First-principles data

compound	space group	functional	result
InLa3Mg2	Cmmm, #65	r2SCAN	nearest neighbours (La–In) 3.41 Å; nearest neighbours (La–Mg) 3.41 Å
Ca2Ir	C2/m, #12	r2SCAN	nearest neighbours (Ir–Ir) 2.53 Å; nearest neighbours (Ca–Ir) 2.96 Å
Cu3Au-type InPt3	-	r2SCAN	nearest neighbours (Pt–In) 2.84 Å; nearest neighbours (Pt–Pt) 2.84 Å
Ag3F7Mg2	I4/mmm, #139	r2SCAN	nearest neighbours (Mg–F) 1.95 Å; nearest neighbours (Ag–F) 2.29 Å